Task: estimate the TASK result for BaCrS<sub>2</sub> (P4/nmm, #129) (remark: other calculations of this phase find no net moment).
Answer: net magnetic moment 4.00 μB/formula unit

Task: estimate the r2SCAN result for Ga<sub>2</sub>HfO<sub>5</sub> (Cmcm, #63).
Answer: net magnetic moment 0.00 μB/formula unit

Task: estimate the r2SCAN result for Zr<sub>5</sub>InGa<sub>2</sub> (I4/mcm, #140).
Answer: net magnetic moment 3.53 μB/formula unit

Task: estimate the r2SCAN result for CdZnGa<sub>3</sub>As<sub>3</sub>S<sub>2</sub> (Cmc2<sub>1</sub>, #36).
Answer: net magnetic moment 0.00 μB/formula unit

Q: What does LAK give for CaCoMnGe<sub>2</sub> (I-4m2, #119) (remark: doubtful: the run may have ended in a false, metastable or unconverged electronic or spin state)?
A: The net magnetic moment is 5.11 μB/formula unit.

Q: What does r2SCAN give for Li2VCrO4 (C2/m)?
A: The net magnetic moment is 0.00 μB/formula unit.

Task: estimate the EV93 result for LaFeF<sub>6</sub> (Fm-3m, #225) (remark: other calculations of this phase find no net moment).
Answer: net magnetic moment 5.00 μB/formula unit

Q: What does PBEsol give for Nb2PdSe6 (C2/m)?
A: The net magnetic moment is 0.00 μB/formula unit.

Q: What does r²SCAN+D3(BJ)-ATM give for C<sub>12</sub>H<sub>12</sub>Cl<sub>4</sub>CuN<sub>2</sub> (P-1, #2) (remark: other calculations of this phase find no net moment)?
A: The net magnetic moment is 1.00 μB/formula unit.

Q: What does r2SCAN give for CaF2-type CoSi<sub>2</sub>?
A: The net magnetic moment is 0.00 μB/formula unit.

Task: estimate the r²SCAN+rVV10 result for NdAsSe (P2<sub>1</sub>/m, #11) (remark: 4f moments left out).
Answer: net magnetic moment 0.00 μB/formula unit

Task: estimate the r2SCAN result for Sc<sub>3</sub>B<sub>4</sub>S (P-6m2, #187).
Answer: net magnetic moment 0.00 μB/formula unit

Q: What does HSE06 give for CaTi<sub>2</sub>O<sub>5</sub> (Pbam, #55)?
A: The net magnetic moment is 0.00 μB/formula unit.

Task: estimate the PBE result for DyBr<sub>3</sub> (R-3, #148) (remark: 4f moments left out).
Answer: net magnetic moment 0.00 μB/formula unit

Q: What does vdW-DF2 give for MnFeIr<sub>2</sub>Co<sub>2</sub>In<sub>2</sub> (I222, #23) (remark: another spin order may be lower)?
A: The net magnetic moment is 9.01 μB/formula unit.

Q: What does r2SCAN give for TlAgGeTe<sub>3</sub> (P4/mcc, #124)?
A: The net magnetic moment is 0.00 μB/formula unit.

Task: estimate the r2SCAN result for Cu3Au-type PdCu<sub>3</sub>.
Answer: net magnetic moment 0.00 μB/formula unit

Q: What does LDA give for Cu<sub>2</sub>NiGe (Pmmn, #59)?
A: The net magnetic moment is 0.00 μB/formula unit.

Task: estimate the r²SCAN+rVV10 result for Pt<sub>5</sub>CuAs (P4/mmm, #123).
Answer: net magnetic moment 0.00 μB/formula unit

Task: estimate the PBEsol+SOC result for antiperovskite Co<sub>4</sub>N.
Answer: net magnetic moment 6.24 μB/formula unit

Q: What does r2SCAN give for Fe<sub>3</sub>Ni<sub>4</sub>H (I4/mmm, #139)?
A: The net magnetic moment is 11.08 μB/formula unit.

Task: estimate the r²SCAN+rVV10 result for Hg<sub>3</sub>Zn<sub>5</sub>Sn<sub>8</sub>P<sub>16</sub> (C2, #5).
Answer: net magnetic moment 0.00 μB/formula unit

Q: What does vdW-DF3-opt2 give for Ba<sub>2</sub>Pb<sub>4</sub>(OH)<sub>2</sub>S<sub>5</sub> (R-3m, #166)?
A: The net magnetic moment is 0.00 μB/formula unit.

Q: What does r2SCAN give for Ni<sub>6</sub>Au<sub>3</sub>Zn<sub>2</sub>Cu (C2/m, #12) (remark: another spin order may be lower)?
A: The net magnetic moment is 2.81 μB/formula unit.

Q: What does r²SCAN+rVV10 give for Hg<sub>3</sub>ZnS<sub>4</sub> (P-43m, #215)?
A: The net magnetic moment is 0.00 μB/formula unit.

Task: estimate the r²SCAN+U result for Li3UO4 (I4/mmm).
Answer: net magnetic moment 0.00 μB/formula unit

Task: estimate the PBE result for Fe2Pt3Ni3 (P4mm) (remark: another spin order may be lower).
Answer: net magnetic moment 9.16 μB/formula unit

Task: estimate the revTPSS result for Sc<sub>4</sub>ZrAu<sub>5</sub> (C2/m, #12).
Answer: net magnetic moment 0.00 μB/formula unit

Q: What does r²SCAN+rVV10 give for LaTaON<sub>2</sub> (Ima2, #46)?
A: The net magnetic moment is 0.00 μB/formula unit.

Task: estimate the WC result for Mn<sub>2</sub>STe (R-3m, #166).
Answer: net magnetic moment 0.00 μB/formula unit

Q: What does PBEsol+SOC give for CoPdAg<sub>2</sub>In (P3m1, #156) (remark: another spin order may be lower)?
A: The net magnetic moment is 1.92 μB/formula unit.

Q: What does PBE+U give for Sr<sub>2</sub>MgCr<sub>2</sub>O<sub>7</sub> (P-42<sub>1</sub>m, #113) (remark: another spin order may be lower)?
A: The net magnetic moment is 4.00 μB/formula unit.